DFT results

formula  space group  system  theory  remark  result
Hf3Pd12Au  P4/mmm, no. 123  -  r2SCAN  -  Im ε_inter at ħω = 0.5 eV 27; Im ε_inter at ħω = 0.75 eV 22; Im ε_inter at ħω = 1 eV 21; Im ε_inter at ħω = 1.25 eV 15; Im ε_inter at ħω = 1.5 eV 16; Im ε_inter at ħω = 2 eV 30
Sc2Mg2Ni  I4/mmm, no. 139  -  r2SCAN  -  Drude plasma frequency 4.36 eV; v_F,rms 5.54 ×10⁵ m/s; product of resistivity and mean free path 15.3 ×10⁻¹⁶ Ω m²; lowest free-carrier plasma energy 2.63 eV; largest principal plasma frequency 5.01 eV; figure of merit ρλ along the optimal transport axis 12.1 ×10⁻¹⁶ Ω m²
Ag2HgSnS3Se  Cm  +1% uniaxial strain along [010]  BEEF-vdW  -  wavenumber of the lowest-lying optical phonon at the Brillouin zone centre (negative if imaginary) 19.35 cm^-1
amorphous La2O3  -  O vacancy, mean over sites  r2SCAN  the same calculation in HSE06 failed its lab check; a learned potential made the glass  transition level ε(2+/+) measured from the VBM 2.80 eV; transition level ε(+/0) measured from the VBM 3.32 eV; transition level ε(0/2−) measured from the VBM 3.59 eV
Mn3CoSi4  R3, no. 146  double counting: fixed, bands: r2scan, kelvin: 600  r2SCAN+DMFT at 600 K with a fixed double counting  -  relative DMFT spectral weight of the magnetic ions at the poorer gap edge (taken as 0 for no gap or a gap set by a wide band) 0.00 %
KTiF5  Immm  -  PBEsol  -  bulk modulus B 33 GPa
Ag5BiSe4  Immm, no. 71  -  r2SCAN shifted to the HSE06 gap + SOC  -  refractive index extrapolated to infinite wavelength 3.90; electronic contribution to the dielectric constant 15.2; RI at 589 nm 3.75; double refraction at long wavelengths 0.721; birefringence (λ = 589 nm) 0.523; direct absorption edge (α = 1 μm⁻¹) 0.74 eV
Zr3Nb3Ir2  R32, no. 155  -  PBEsol  -  volume 18 A^3/atom
Ta3WB4  Amm2  -  r2SCAN  metallic, and in good metals electrons carry most of the heat  Pugh's ratio B/G 1.40; speed of longitudinal sound waves 6.50 km s⁻¹; transverse acoustic velocity 3.93 km s⁻¹; average sound velocity 4.34 km s⁻¹; Debye temperature 582 K; theoretical minimum κ_L 1.6 W m⁻¹ K⁻¹
UPtGe  Imm2, no. 44  -  r2SCAN  -  R(450 nm) 49 %; R(550 nm) 50 %; R(633 nm) 51 %; R(650 nm) 51 %
WNiP  P-62m  -3.6% uniaxial strain along [0001], other dimensions held  PBEsol  -  density of states within about 0.2 eV of the Fermi energy 0.655 states/eV per atom; energy relative to the unstrained structure 18.76 meV per atom; applied uniaxial stress (σ > 0 for tension) -13.99 GPa
CuCoScF7  P1  -  r2SCAN+U  -  mass per unit volume 4.08 g/cm³; decomposition energy ΔE_d (compound minus competing phases) 22 meV per atom